Simulation summary

At the MACE-MPA-0 (machine-learned potential) level, ZnInGaTe4 [I-4] shows a formation energy of -0.42 eV/atom.
At the r2SCAN meta-GGA level, Ag5BS4 [Pmmn] shows a mean onsite force constant of the silver atoms of 60 N/m, a mean onsite force constant of the boron atoms of 210 N/m and a mean onsite force constant of the sulfur atoms of 146 N/m.
At the r²SCAN+rVV10 level, I4/mmm La2BiO2(101) on Pnma NiSi(111) shows a work of interfacial separation of 1.80 J/m^2, a shortest nearest-neighbor distance across the interface of 1.97 angstrom and a Φ(La2BiO2) − Φ(NiSi) of -1.29 eV.
According to r2SCAN meta-GGA, a (110)-oriented AgCuZnGeTe4 surface [I-4] has a surface energy per unit area of 0.37 J/m^2.
According to rev-vdW-DF2, a neutral antimony-on-scandium antisite (SbSc) (11-fold site) in Sc6IrSb2 [P31m] (27 atoms per supercell) has a D(E) averaged from about 0.4 eV below to about 0.4 eV above EF of 0.945 states/eV per atom.
At the r²SCAN shifted to the HSE06 gap level, NaCa4F10 [C2/m] shows a theoretical optical absorption onset relative to Eg of 0.09 eV, a direct-transition absorption onset at α = 10 × 10⁴ cm⁻¹ of 2.93 eV, a direct absorption coefficient at 589 nm of 0.00 per μm and an ideal solar conversion efficiency of a 0.5 micron thick PV cell without phonon-assisted absorption of 5.7 %.
According to r2SCAN meta-GGA, TaRu3 [I4/mmm] has a temperature coefficient of resistivity at 300 K of 0.36 % per K, a 77 K resistivity of 3.4 μΩ·cm, a 300 K resistivity of a 8 nm line along the most conductive of the three axes of 28 μΩ·cm, a 300 K current-weighted mean free path of conduction electrons of 4.1 nm, a Drude relaxation time at 300 K of 6.2 fs and an electronic contribution to the thermal conductivity at 300 K (Wiedemann–Franz law) of 34 W m-1 K-1.
At the PBEsol+D3 level, Al6Se5S [P3m1] ((0001)-plane biaxial strain: +1.5%) shows an electron effective mass of 0.50 m_e.